Computed values

Q: What does DFT (PBEsol) give for orthorhombic SrSnO3 (Pnma)?
A: The unit-cell volume (20 atoms) is 264.5 Å³ and the volume per atom is 13.22 Å³.

Task: estimate the r2SCAN meta-GGA result for InGa2S3 (Cm).
Answer: unit cell volume (Z = 4) 579.6 Å³ and volume per atom 24.15 Å³

Q: What does HSE06 hybrid DFT give for tetragonal Li6MoN4 (P42/nmc, #137)?
A: The cell volume V is 213.0 Å³, the number of formula units Z is 2 and the volume per atom is 9.680 Å³.

Task: estimate the DFT (PBEsol) result for hcp titanium.
Answer: unit cell volume (2 atoms) 33.46 Å³

Q: What does r2SCAN meta-GGA give for Ti4TaW3Al2 (P4mm)?
A: The cell volume is 162.6 Å³ and the number of atoms in the cell is 10.

Q: What does r2SCAN meta-GGA give for AlSnO3 (P-31m)?
A: The conventional cell volume is 138.1 Å³ and the number of atoms in the cell is 10.

Q: What does r2SCAN meta-GGA give for monoclinic Cu2NiGeS4 (C2, #5)?
A: The unit-cell volume (32 atoms) is 573.4 Å³.

Task: estimate the r2SCAN meta-GGA result for Tl2CuRhF6 (Fm-3m).
Answer: cell volume V (Z = 4) 578.0 Å³ and volume per atom 14.45 Å³

Task: estimate the PET-MAD-S 1.6 (machine-learned potential) result for triclinic RbCdIrI3BrCl2 (P1, #1).
Answer: unit cell volume 322.9 Å³ and number of atoms in the cell 9

Task: estimate the DFT (PBEsol) result for monoclinic PdPt5Al6 (C2/m, #12).
Answer: volume of the conventional unit cell 342.8 Å³ and number of formula units Z 2

Task: estimate the rigid-ion Morse (force field) result for trigonal ZnO (zinc oxide) (P3m1, #156).
Answer: unit cell volume (Z = 5) 116.5 Å³

Task: estimate the PET-OMat-S (machine-learned potential) result for Fe2Co3Ni3 (Pmmm).
Answer: unit cell volume 87.95 Å³, number of formula units Z 1 and volume per atom 10.99 Å³

Q: What does r2SCAN meta-GGA give for rhombohedral ZnBe2N2 (R-3m, #166)?
A: The unit-cell volume (hexagonal axes) is 132.9 Å³ and the number of atoms in the cell is 15.

Q: What does PET-OMat-S (machine-learned potential) give for PdNi2RhO6 (R3)?
A: The cell volume (hexagonal axes, 30 atoms) is 315.6 Å³.

Q: What does r2SCAN meta-GGA give for La2MgSnO6 (P21/c)?
A: The volume of the conventional unit cell (Z = 2) is 259.6 Å³.

Task: estimate the PET-OMat-S (machine-learned potential) result for orthorhombic Pb2ZrSnO6 (Amm2, #38).
Answer: conventional cell volume (20 atoms) 293.7 Å³

Task: estimate the WC result for orthorhombic NbPd2 (Immm, #71).
Answer: cell volume (6 atoms) 92.10 Å³

Q: What does SevenNet-0 (machine-learned potential) give for tetragonal PbTe3 (P4/mmm, #123)?
A: The volume of the unit cell is 136.2 Å³ and the number of atoms in the cell is 4.

Task: estimate the DFT-LDA result for tetragonal Rb2CdCl2Br2 (I4/mmm, #139).
Answer: volume of the conventional unit cell (Z = 2) 435.9 Å³

Task: estimate the DFT-LDA result for tetragonal W2GeSi3 (P4/mmm, #123).
Answer: volume of the unit cell (12 atoms) 162.4 Å³ and volume per atom 13.54 Å³

Task: estimate the PET-OMat-S (machine-learned potential) result for cubic GaP2 (Pa-3, #205).
Answer: unit cell volume 219.4 Å³ and number of atoms in the cell 12

Q: What does r2SCAN meta-GGA give for orthorhombic CsRbZnBrCl3 (Pnma, #62)?
A: The unit-cell volume (28 atoms) is 924.0 Å³.

Q: What does r2SCAN meta-GGA give for rhombohedral YSc2 (R-3m, #166)?
A: The cell volume (hexagonal axes, Z = 3) is 248.1 Å³ and the volume per atom is 27.57 Å³.

Task: estimate the r2SCAN meta-GGA result for monoclinic Sn2Si3O10 (C2, #5).
Answer: volume of the unit cell (30 atoms) 781.2 Å³ and volume per atom 26.04 Å³